Formula, Symmetry, Functional, Result
Ge5STe4, I4/mmm, DFT-PBEsol, unit cell volume 490.8 Å³; number of formula units Z 2; volume per atom 24.54 Å³
B20 RuGe, #198, LAK, unit cell volume 119.0 Å³; number of atoms in the cell 8
La2USe5, #62, r2SCAN+rVV10, cell volume 842.2 Å³; number of atoms in the cell 32
SrPbS2, #166, DFT-r2SCAN, unit-cell volume (hexagonal axes) 327.6 Å³; number of formula units Z 3
InGa6Sb5As2, #160, SevenNet-0 (machine-learned potential), unit cell volume (hexagonal axes) 1220 Å³; number of atoms in the cell 42
Cd2BiCl, #160, r2SCAN+D3(BJ), unit-cell volume (hexagonal axes) 403.8 Å³; number of atoms in the cell 12; volume per atom 33.65 Å³
Pt6SnSb, #225, DFT-PBEsol, volume of the unit cell 519.5 Å³; number of formula units Z 4; volume per atom 16.23 Å³
AuBiS2, #38, PET-OMat-S (machine-learned potential), volume of the conventional unit cell 178.5 Å³; number of atoms in the cell 8
Cr2Ni, #227, PET-OMat-S (machine-learned potential), conventional cell volume (Z = 8) 280.8 Å³
M'-type YTaO4, -, DFT-PBEsol, cell volume 144.9 Å³; number of formula units Z 2; volume per atom 12.08 Å³
Mg5In6Ga, #71, DFT-r2SCAN, unit cell volume (24 atoms) 542.0 Å³
La2Pt2InSnGe2, Amm2, DFT-r2SCAN, unit cell volume 367.5 Å³; number of formula units Z 2
Tm4PtAl, F-43m, DFT-r2SCAN, volume of the unit cell (96 atoms) 2364 Å³
AlNi, #166, EAM (force field), "conventional cell volume (hexagonal axes, 6 atoms) 73.42 Å³"
InNb2O5, Pnma, DFT-r2SCAN, unit cell volume (32 atoms) 541.1 Å³; volume per atom 16.91 Å³
YInGaN3, #4, DFT-PBEsol, volume of the conventional unit cell 174.5 Å³; number of atoms in the cell 12
BaTe, #63, r2SCAN+rVV10, volume of the unit cell 322.0 Å³; number of atoms in the cell 8; volume per atom 40.25 Å³
MgPt3O6, #65, DFT-r2SCAN, unit cell volume (20 atoms) 224.0 Å³
MgTaN2, P4/mmm, DFT-PBEsol, conventional cell volume 40.20 Å³; number of formula units Z 1
NiCdIn4, #140, DFT-r2SCAN, unit-cell volume 513.4 Å³; number of atoms in the cell 24; volume per atom 21.39 Å³
HfO2, #29, DFT-PBE, conventional cell volume (Z = 4) 136.9 Å³; volume per atom 11.41 Å³
NaBaP3O9, #19, revTPSS, conventional cell volume 812.0 Å³; number of atoms in the cell 56
MgRh2Ga, #225, AM05, cell volume V (Z = 4) 222.5 Å³
LiBeP, #129, DFT-r2SCAN, unit cell volume (Z = 2) 78.18 Å³
Zr2BeBN, #166, DFT-r2SCAN, "cell volume V (hexagonal axes, 30 atoms) 351.6 Å³"
half-Heusler TaIrGe, -, DFT-r2SCAN, volume of the conventional unit cell (12 atoms) 214.2 Å³; volume per atom 17.85 Å³
BiGa2N3, #156, PET-OMat-S (machine-learned potential), unit-cell volume 174.9 Å³; number of atoms in the cell 12
RbLiCdSe2, I-4m2, DFT-PBEsol, unit cell volume (Z = 2) 261.8 Å³
Pt3AgIn2, #123, DFT-PBEsol, unit-cell volume (Z = 1) 100.5 Å³
Ir2NiAg3, #12, MACE-MPA-0 (machine-learned potential), unit cell volume 184.9 Å³; number of formula units Z 2; volume per atom 15.41 Å³
NaRb3H4, Pmmm, DFT-r2SCAN, unit cell volume 190.7 Å³; number of formula units Z 1
Na5InP6O18, #1, r2SCAN+rVV10, volume of the unit cell (Z = 1) 387.0 Å³